DFT results

## SnWBa4O8 (P4/mmm)
SCAN results
unit cell volume (14 atoms): 222.0 Å³

## rock-salt ZnS (Fm-3m)
PET-OMAD-S (machine-learned potential) results
unit cell volume (Z = 4): 126.3 Å³
volume per atom: 15.79 Å³

## PtGeSTe (R3m)
PBEsol results
volume of the unit cell (hexagonal axes, Z = 3): 235.1 Å³

## Cd3ZnS2Se2 (R3m)
PET-MAD-S 1.6 (machine-learned potential) results
volume of the unit cell (hexagonal axes): 491.7 Å³
number of formula units Z: 3

## SiP2O7 (Pa-3)
LAK results
cell volume (40 atoms): 446.8 Å³

## TaInSr2O6 (C2/m)
HSE06 results
unit cell volume (Z = 2): 268.0 Å³

## LaYO3 (R-3)
HSE06 results
unit cell volume (hexagonal axes): 3958 Å³
number of atoms in the cell: 240

## ordered AlP0.5As0.5 (P3m1)
LDA results
conventional cell volume: 253.7 Å³
number of atoms in the cell: 12

## ZnYAs (P-6m2)
PET-OMat-S (machine-learned potential) results
conventional cell volume (3 atoms): 60.99 Å³

## SmTb(PO4)2 (I-4m2)
r2SCAN results
unit-cell volume: 296.6 Å³
number of atoms in the cell: 24
volume per atom: 12.36 Å³

## BiPb2TaO6 (Amm2)
PBE results
unit-cell volume: 361.1 Å³
number of atoms in the cell: 20

## RbNaB2H8 (R-3m)
r2SCAN+rVV10 results
unit cell volume (hexagonal axes): 399.6 Å³
number of formula units Z: 3